First-principles data

According to r²SCAN+rVV10 shifted to the HSE06 gap, C8H10N2 (P21/c) has a long-wavelength limit of the optical refractive index n$_∞$ of 1.65, an ion-clamped dielectric constant of 2.71, an index of refraction at 589 nm of 1.66, a Δn (long-wavelength limit) of 0.233, an optical anisotropy Δn (589 nm) of 0.247 and an Abbe value of 59.

At the r²SCAN+rVV10 level, non-crystalline Ge$_{50}$As$_{17}$Se$_{24}$S$_9$ (remark: a learned potential made the glass) shows a harmonic c$_V$ at 100 K of 0.230 J g⁻¹ K⁻¹, a harmonic c$_V$ at 150 K of 0.282 J g⁻¹ K⁻¹, a harmonic c$_V$ at 200 K of 0.309 J g⁻¹ K⁻¹, a harmonic c$_V$ at 250 K of 0.323 J g⁻¹ K⁻¹, a harmonic c$_V$ at 300 K of 0.331 J g⁻¹ K⁻¹ and a harmonic c$_V$ at 400 K of 0.340 J g⁻¹ K⁻¹.

At the r²SCAN+rVV10 level, Ca$_2$CeN$_2$ (#166) shows a R(450 nm) of 26 %, a R(550 nm) of 23 %, a R(633 nm) of 19 % and a R(650 nm) of 18 %.

At the r2SCAN level, Ag$_6$ZnGa$_5$ (#12) shows an imaginary part of the dielectric constant due to interband transitions at 0.5 eV of 95, an imaginary part of the dielectric constant due to interband transitions at 0.75 eV of 64, an imaginary part of the dielectric constant due to interband transitions at 1 eV of 42, an imaginary part of the dielectric constant due to interband transitions at 1.25 eV of 29, an imaginary part of the dielectric constant due to interband transitions at 1.5 eV of 20 and an imaginary part of the dielectric constant due to interband transitions at 2 eV of 16.

At the PBEsol level, Rb2TlGaCl6 (P4/mmm) shows an E$_{form}$ of -1.33 eV atom⁻¹.

According to LDA, LaYRh$_2$In$_4$ (#12) (at p = 3 GPa) has a density of states N(E) averaged over approximately E$_F$ ± 0.4 eV of 0.505 states/eV per atom.

At the r2SCAN level, BaPtGa (#198) shows an elastic tensor component C$_{11}$ of 72.1 GPa, an elastic tensor component C$_{12}$ of 51.0 GPa and an elastic tensor component C$_{44}$ of 13.7 GPa.

According to r2SCAN, K$_3$GaO$_3$ (#12) (T/K = 300) has a κ$_{lat}$ (a axis) of 1.8 W/m-K, a κ$_{lat}$ (b axis) of 1.1 W/m-K and a c-axis lattice thermal conductivity of 1.3 W/m-K.

At the r2SCAN level, delafossite copper gallium oxide (#166) shows a linear thermal expansion coefficient α$_a$ at 300 K of 8.9 ppm/K, an axial thermal expansivity (1/b)(db/dT) at 300 K of 8.9 ppm/K and a lattice thermal expansion coefficient (1/c)(dc/dT) at 300 K of 2.7 ppm/K.

According to r²SCAN's bands fitted to HSE06's (with spin-orbit coupling), Cd2Sn3O8 (C2/m) (temperature: 900, bands: hse06, carriers: electrons, doping: 19) has a HSE06 band gap of the underlying bands, including spin–orbit coupling of 2.91 eV.

As measured, KF (Fm-3m) has a bulk modulus of 30.22 GPa (rocksalt, 298 K, isothermal, from compiled elastic constants). According to PBEsol, Reuss's bound at 300 K, on the crystal relaxed again in that, rocksalt potassium fluoride has a bulk elastic modulus of 28 GPa.

At the PET-OMAD-S (machine-learned potential) level, Ta$_2$Ti$_2$CN (#156) shows an E$_{form}$ of -0.97 eV atom⁻¹.

At the r²SCAN+rVV10 level, Ba$_2$FeSe$_3$ (#62) shows a nearest-neighbour Fe–Se distance of 2.42 Å and a nearest-neighbour Ba–Se distance of 3.25 Å.

At the rVV10 level, lanthanum dibromide (#160) (biaxially strained by -1.2% in the (0001) plane) shows a minimum optical phonon frequency ω$_{min}$ at the Γ point (imaginary modes negative) of 91.03 1/cm.

At the r2SCAN level, La$_2$Rh$_2$AuSi$_3$ (#38) shows an E$_{form}$ of -1.06 eV atom⁻¹.

According to HSE06, barium zincate (#63) has an ion-clamped dielectric constant of 3.87, a refraction index of 1.97, a linear birefringence of 0.079, an electronic zero-frequency reflectivity R(0) of 0.106 and an electronic polarizability volume of 7.23 Å³ per formula unit.

At the r²SCAN+rVV10 level, NdBrF$_2$ (#166) shows an effective mass of electrons of 2.30 m0.

According to r2SCAN, Sr3Au8 (Immm) has a cell volume per atom of 24.2 Å³ per atom.

According to HSE12s, FeCoPd$_4$Pt$_{10}$ (#12) has a total magnetic moment per atom of 0.70 Bohr magnetons per atom.

According to HSE06, BePbZn2S4 (I-42m) has a density ρ of 4.692 g cm⁻³, an avg. NN distance r$_{NN}$ of 2.270 Å, an a-axis length of 5.811 Å, a lattice parameter c of 9.959 Å and an average Pb-site bond length (4 nearest neighbors) of 2.808 Å.

At the HSE06 level, CsBrF6 (R-3m) shows a calculated min. direct gap of 5.418 eV.

At the r2SCAN level, MoPt6Cu (P4/mmm) shows a PDOS(E$_F$) of molybdenum 4d orbitals per eV per atom of Mo of 0.68, a PDOS(E$_F$) of platinum 5d orbitals per eV per atom of Pt of 0.65 and a PDOS(E$_F$) of copper 3d orbitals per eV per atom of Cu of 0.14.

At the r2SCAN level, the NiCu$_3$ (001) surface (#47) (outermost layer Cu, subsurface Ni) shows an electron work function of 4.66 eV.

At the r2SCAN level, Y$_8$Ru (#189) shows a DOS at E$_F$ of 0.86 per eV per atom.

At the r²SCAN+rVV10 level, CsAg$_2$Sc$_3$Te$_6$ (#12) shows a calculated direct band gap of 0.87 eV and a calculated band gap in the presence of spin-orbit coupling of 0.35 eV.

According to PBEsol+U, AgZnVSO$_3$ (#1) (remark: doubtful) has a reciprocal of the direction-averaged inverse hole effective mass of 1.639 m0.

At the r2SCAN level, RhIr2InB (P4/mmm) shows a 5p orbital population per In atom (occupied states) of 2.0, an occupied In 5p band center relative to the Fermi level of -4.20 eV, a 2p orbital population per B atom (occupied states) of 2.5 and an occupied B 2p band center relative to the Fermi level of -5.60 eV.

At the r²SCAN+rVV10 with HSE06 band edges level, a nitrogen-for-selenium substitution (NSe) in molybdenum sulfide selenide (#164) (defect formation energy minimized over growth conditions) shows a midgap formation energy of 0.99 eV.

At the r2SCAN level, CsCr$_5$Se$_8$ (#12) (T/K = 600) shows a size of cubic forces relative to harmonic forces in per cent for classical thermal motion of 24, a percentage contribution of four-phonon processes to the scattering of heat-carrying phonons of 15 and a percentage of κ$_{lat}$ carried by phonon coherences of 11.

According to HSE06, Mg$_3$ZnO$_4$ (#51) has a calculated direct band gap of 5.42 eV, a density ρ of 4.46 g cm⁻³ and an energy relative to competing phases of 31 meV/atom.

At the r²SCAN+rVV10 with HSE06 band edges level, a neodymium self-interstitial (Nd$_{\mathrm{i}}$) in TlNdS$_2$ (#166) shows a number of unpaired electrons outside 4f shells in charge state +3 of 0.00, a number of unpaired electrons outside 4f shells in charge state +2 of 1, a number of unpaired electrons outside 4f shells in charge state 0 of 1, a number of unpaired electrons outside 4f shells in charge state -1 of 0.00 and a number of unpaired electrons outside 4f shells in charge state -2 of 1.

According to r²SCAN+rVV10, NaBaBSe3 (C2/m) has an electron effective mass in a direction tilted 3 degrees from the c axis of 0.88 m0, an electron effective mass along the b axis of 1.0 m0 and an electron effective mass at 3° from the normal to the bc plane of 2.9 m0.